Q: What does r²SCAN give for orthorhombic Ti$_{3}$Gd$_{2}$Ge$_{4}$ (Pnma, No. 62)?
A: The states at the Fermi level per eV per atom of its element (Gd 5d) is 0.39, the states at the Fermi level per eV per atom of its element (Gd 4f) is 0.032, the states at the Fermi level per eV per atom of its element (Ti 3d) is 0.91, the states at the Fermi level per eV per atom of its element (Ge 4s) is 0.011 and the states at the Fermi level per eV per atom of its element (Ge 4p) is 0.16.